First-principles data

1. Ag2Ga2SSe3 (C2, #5): BEEF-vdW strong-absorption onset (α = 10 μm⁻¹) 2.169 eV, reflectance R at λ = 589 nm 29.30 %, refractive index n (λ = 589 nm) 3.305, extinction coefficient κ (λ = 589 nm) 0.408, refractive index n (λ = 193 nm) 2.086, extinction coefficient κ (λ = 193 nm) 2.027
2. Ag2GeMgS4 (I-4, #82): HSE06 average volume per atom 22.6 Å3/atom
3. Sc3InN2 (P63/mmc): r²SCAN worst-axis ρ_0λ 168 ×10⁻¹⁶ Ω m²
4. Ag2CaLi3 (C2/m, #12): r²SCAN E_f -0.17 eV atom⁻¹
5. Ti4SnC2 (R-3m): r²SCAN density of states at the Fermi level 0.46 per eV per atom
6. inverse perovskite InLa3N, C substitutional on N (C(N)), doped with 25% carbon: r²SCAN a 5.164 Å, average bond length at the dopant site (6 nearest neighbors) 2.590 Å, change in cell volume per atom 1.528 %
7. C6H2Cl4 (P2_1/c, #14): r2SCAN+rVV10 C–H nearest-neighbor distance 1.08 Å, C–C nearest-neighbor distance 1.39 Å, C–Cl nearest-neighbor distance 1.72 Å
8. Y2HfZrP4 (P2/m): r²SCAN λ_dip (reflectance) 710 nm, reflectance at the dip 28 %
9. a-Hf12.5Al25O62.5, Co substitutional on Hf (Co(Hf)), site-to-site average: HSE06 (remark: this method missed its lab check; a learned potential made the glass) 0 → -1 charge transition level above the valence band top, atoms fixed in the relaxed structure of charge state 0 2.51 eV, energy separation from the vertical 0 → -1 level up to the conduction band edge 3.21 eV, -1 → -2 charge transition level above the valence band top, atoms fixed in the relaxed structure of charge state -1 3.63 eV, energy separation from the vertical -1 → -2 level up to the conduction band edge 2.10 eV, -2 → -1 charge transition level above the valence band top, atoms fixed in the relaxed structure of charge state -2 1.21 eV, energy separation from the vertical -2 → -1 level up to the conduction band edge 4.52 eV
10. NbNi2ScSn2 (R3m, #160): r²SCAN shear elastic modulus 77.6 GPa, Young's modulus of elasticity 194 GPa, Poisson's ratio ν 0.25, calculated density 7.48 g/cm^3, bulk modulus under hydrostatic loading 129 GPa, universal anisotropy 0.04
11. AlAs2LiRb2 (Ibam, #72): r2SCAN+rVV10 shifted to the HSE06 gap computed optical absorption onset relative to E_g 0.22 eV, direct optical absorption onset E_onset at 10 μm⁻¹ 2.84 eV, α_dir(589 nm) 0.00 per μm, ideal solar cell efficiency for a 0.5 μm thick absorber with direct absorption only 13.2 %
12. Ca5MgTe6 (C2/m, #12), Ca vacancy (V(Ca)), Wyckoff position 2a at (0, 0, 0), chemical potentials most favourable to the defect: r2SCAN+rVV10 with HSE06 band edges defect formation energy at mid-gap 0.35 eV